r²SCAN gives rhombohedral YOF (space group R-3m) a unit cell volume (hexagonal axes, 18 atoms) of 236.0 Å³.
r²SCAN gives hexagonal Y₃Th (space group P6₃/mmc) a unit cell volume (Z = 2) of 267.4 Å³ and a volume per atom of 33.43 Å³.